DFT results

Compound, Space group, System, Functional, Remark, Result
rhombohedral Li₅S₂Cl, R3m, -, r²SCAN, -, computed band-gap energy 4.16 eV
LaCoNi2, R-3m, -, r²SCAN, -, calculated density 8.58 g/cc; energy above the convex hull of competing phases 86 meV per atom; cohesive energy 4.61 eV per atom; DOS at the Fermi level 0.79 per eV per atom
tetragonal ScMoF₆, P4/mmm, -, PBE, -, mean atomic volume 17.0 Å³/atom
rhombohedral silver tantalate (AgTaO₃), R3̄c, -, r²SCAN, -, shear elastic modulus 74 GPa; tensile modulus 196 GPa
hexagonal Li₂CuAs, P6₃/mmc, -, PBEsol, -, DOS near EF (about ±0.2 eV) 0.084 states/eV per atom; shear modulus (VRH average) 41.03 GPa; Young's modulus (Voigt–Reuss–Hill average) 99.47 GPa; second-order elastic constant C11 159.1 GPa; second-order elastic constant C12 49.84 GPa; second-order elastic constant C13 12.04 GPa
CaZnC2O6, R-3, -, rSCAN, -, effective mass of electrons 1.05 m₀
Mg2PtGa, F-43m, -, r²SCAN, -, enthalpy of formation -0.53 eV per atom
tetragonal TiSiC₂, P4̄m2, -, LDA, -, softest optical mode frequency at q = 0 (negative if unstable) 258.9 cm⁻¹
orthorhombic Li₅Cu₉Al₂Si₄, Pmm2, -, r²SCAN, -, calculated density 5.36 g/cc; energy above the convex hull of competing phases 17 meV per atom; cohesive energy 3.66 eV per atom; DOS at the Fermi level 0.19 per eV per atom
triclinic Na₂Ni₃RuO₈, P1̄, -, r²SCAN+U, -, calculated density 4.61 g/cc
rhombohedral HfSiC₂, R3m, -1% uniaxial strain along [0001], rSCAN, doubtful, hole conductivity effective mass (directional harmonic mean) 1.388 m₀
tetragonal Pa₂USn, I4/mcm, -, r²SCAN, -, total magnetic moment per atom 0.00 Bohr magnetons per atom